Simulation summary

## Ag5In2F12 (C2/m)
r²SCAN results
convex hull distance ΔE_hull: 61 meV per atom
atomisation energy per atom: 3.40 eV/atom
D_calc: 5.71 g/cm³

## C4H12AgNSe5 (Cc)
r2SCAN+rVV10 results
convex hull distance ΔE_hull: 89 meV per atom
atomisation energy per atom: 3.62 eV/atom
D_calc: 3.08 g/cm³

## Rb6AlSb3 (P21/m)
r2SCAN+rVV10 results
convex hull distance ΔE_hull: 0.0 meV per atom
atomisation energy per atom: 2.28 eV/atom
D_calc: 3.79 g/cm³
SOC-corrected formation energy: -0.574 eV/atom

## KNi2Te3 (P-3m1)
r2SCAN+rVV10 results
convex hull distance ΔE_hull: 56 meV per atom
atomisation energy per atom: 3.46 eV/atom
D_calc: 5.50 g/cm³
SOC-corrected formation energy: -0.414 eV/atom

## AgTeO4 (P2/m)
r2SCAN+rVV10 results
convex hull distance ΔE_hull: 95 meV per atom
atomisation energy per atom: 3.54 eV/atom
D_calc: 6.34 g/cm³
SOC-corrected formation energy: -0.689 eV/atom

## PdPS (Pbcn)
r2SCAN+rVV10 results
convex hull distance ΔE_hull: 0.0 meV per atom
atomisation energy per atom: 4.20 eV/atom
D_calc: 5.18 g/cm³
measured: density = 5.13 g/cm³ (single crystal, directly measured)

## C24H24I6N12O2 (P-1)
r2SCAN+rVV10 results
convex hull distance ΔE_hull: 254 meV per atom
atomisation energy per atom: 4.68 eV/atom
D_calc: 2.42 g/cm³
SOC-corrected formation energy: -0.075 eV/atom

## AgMgInSe3 (Cm)
r2SCAN+rVV10 results
convex hull distance ΔE_hull: 26 meV per atom
atomisation energy per atom: 3.42 eV/atom
D_calc: 4.94 g/cm³